Computed values

| Formula | Symmetry | Case | Theory | Remark | b-axis lattice thermal conductivity κ_lat at 300 K with mass substitution on one element (HSE06, phonon BTE) [W/m·K] | c-axis lattice thermal conductivity κl at T = 300 K from Boltzmann transport with the HSE06 hybrid functional and a modified mass for one element [W/m·K] |
|---|---|---|---|---|---|---|
| Cs₂AgNiO₄ | Amm2 | temperature: 300, mass of: Ag, mass: 197.0 | Boltzmann equation in the hybrid HSE06, with Ag's mass set to 197 | without scattering by spins | 0.56 | 4.93 |